{"formula": "KCdCrBr6", "sg": "P312", "xc": "PBEsol", "volume [Å³ per atom]": 32.1}
{"formula": "MnFe6CoRhPt", "sg": "P4mm", "xc": "r2SCAN", "volume [Å³ per atom]": 12.6}
{"formula": "SnC", "sg": "P3m1", "xc": "PBEsol", "volume [Å³ per atom]": 15.9}
{"formula": "monoclinic Hg2MgZnSe4", "sg": "C2, No. 5", "xc": "PET-MAD-S 1.6 (machine-learned potential)", "volume [Å³ per atom]": 26.9}
{"formula": "Li2CuP2O7", "sg": "C2/c", "xc": "r2SCAN", "volume [Å³ per atom]": 12.2}
{"formula": "tetragonal MgCu2Ge", "sg": "I41/amd, No. 141", "xc": "r2SCAN", "volume [Å³ per atom]": 15.2}
{"formula": "tetragonal MgHgCd2S4", "sg": "I-42m, No. 121", "xc": "HSE06", "volume [Å³ per atom]": 24.8}
{"formula": "orthorhombic Na3HI2", "sg": "Cmcm, No. 63", "xc": "r2SCAN", "volume [Å³ per atom]": 29.1}
{"formula": "V5RhSi2", "sg": "P-4m2", "xc": "r2SCAN", "volume [Å³ per atom]": 12.7}
{"formula": "Li4Sr4Bi3Sb", "sg": "I4mm", "xc": "HSE06", "volume [Å³ per atom]": 28.9}
{"formula": "InScTl2Se4", "sg": "P2/m", "xc": "PET-OMat-S (machine-learned potential)", "volume [Å³ per atom]": 27.5}
{"formula": "HfRhIrSn", "sg": "F-43m", "xc": "r²SCAN-L", "volume [Å³ per atom]": 17.2}
{"formula": "ZnHg3SSe2Te", "sg": "Pmm2", "xc": "HSE06", "volume [Å³ per atom]": 28.0}
{"formula": "Ca4Ni", "sg": "Pm-3m", "xc": "LDA", "volume [Å³ per atom]": 31.4}
{"formula": "tetragonal Hf3PtCu2", "sg": "P4/mmm, No. 123", "xc": "HSE06", "volume [Å³ per atom]": 17.5}
{"formula": "tetragonal TiNbNi", "sg": "I4mm, No. 107", "xc": "LDA", "volume [Å³ per atom]": 14.3}